Computed values

Within DFT (PBE), GaN [P-6m2] (P = 10 GPa) (remark: doubtful: it includes the strain energy of another functional's geometry) is found to have an enthalpy relative to the P63/mmc structure of 638.7 meV/atom.